## MgCo6GaC2 (Fm-3m), neutral Ga vacancy, 40-atom cell
r²SCAN results
average nearest-neighbor outward relaxation at the defect site: 0.134 Å
maximum host-atom displacement: 0.134 Å

## C7H7N3O3 (Pmn21)
r2SCAN+rVV10 results
2p orbital population per N atom (occupied states): 2.6
mean energy of the filled nitrogen 2p states measured from the valence band edge: -5.39 eV

## clinopyroxene NaFeGe2O6
r2SCAN+U results
K/μ: 1.77
longitudinal acoustic velocity: 5.92 km s⁻¹
transverse sound velocity: 3.36 km s⁻¹
mean acoustic wave velocity: 3.74 km s⁻¹
Debye temperature θD: 489 K
κ_min: 1.4 W/(m K)

## HfO2 (Pca21), Lu on Hf's site
r²SCAN results
transition level ε(0/1-) measured from the VBM: 0.03 eV

## MgSb4Se7 (P-3m1)
r2SCAN+rVV10 results
stiffness coefficient c11: 92.8 GPa
stiffness coefficient c12: 30.2 GPa
stiffness coefficient c13: 20.6 GPa
stiffness coefficient c33: 41.5 GPa
stiffness coefficient c44: 19.1 GPa
stiffness coefficient c14: 7.3 GPa

## CrTiO4 (P2/c)
r2SCAN+U results
incompressibility: 240 GPa

## MnAu4 (I4/m)
r²SCAN results
highest phonon frequency ω_max: 170 cm-1
arithmetic mean of the phonon frequencies: 99 cm-1
Debye temperature from the mean phonon frequency: 190 K
max. phononic bandgap width: 12 cm-1
vibrational energy at 0 K: 18.4 meV per atom
specific heat at constant volume at 298 K: 0.145 J/g·K

## α-germanium telluride (R3m), at 0.5 GPa
PBEsol results
remark: doubtful
in-plane (⊥ c) lattice thermal conductivity at room temperature: 4.738 W/(m K)
lab value: GeTe (R3m) at ambient pressure: thermal conductivity = 7 W/(m K) (300 K)

## Ca4Mg3 (R-3), (11-20)-oriented surface, slab thickness = 14.9 Å
r²SCAN results
mean nearest-neighbour distance: 3.330 Å
slab thickness between the outermost nuclei: 14.02 Å
shortest interatomic contact: 3.154 Å

## Hf3IrC2 (P63/mmc), (0001)-oriented surface
r²SCAN results
surface energy: 2.49 J/m^2

## Al4SnO7 (Pmn21), Al_{i}, in the growth limit that most favours this defect
r2SCAN with HSE06 band edges results
remark: further charges may be stable
formation energy at the VBM for charge state +3: -2.61 eV
formation energy at the VBM for charge state +2: -1.14 eV
formation energy at the VBM for charge state +1: 1.28 eV

## SrCaAg2P2 (P-3m1)
r²SCAN results
mean Bader basin volume V_Bader of Sr: 18.8 Å3
mean Bader basin volume V_Bader of Ca: 13.7 Å3
mean Bader basin volume V_Bader of Ag: 22.3 Å3
mean Bader basin volume V_Bader of P: 27.6 Å3